Computed values

r²SCAN+rVV10 run on C₁₂H₂₀MnN₆O₈S₂ (C2/m, #12) finished: electric field gradient (EFG) V_zz at manganese nuclei = -2.95 ×10²¹ V/m², η_Q(Mn) = 0.04, Mn quadrupolar coupling constant C_Q (absolute value) = 23.5 MHz, position of the highest-frequency peak in the manganese NQR spectrum = 7.05 MHz, electric field gradient (EFG) V_zz at sulfur nuclei = 20.9 ×10²¹ V/m², η_Q(S) = 0.07
r2SCAN meta-GGA run on Au₆GaGe₂ (C2/m, #12) finished: electric field gradient (EFG) V_zz at gallium nuclei = -4.57 ×10²¹ V/m², η_Q(Ga) = 0.11, Ga quadrupolar coupling constant C_Q (absolute value) = 18.9 MHz, position of the highest-frequency peak in the gallium NQR spectrum = 9.47 MHz, electric field gradient (EFG) V_zz at germanium nuclei = -1.19 ×10²¹ V/m²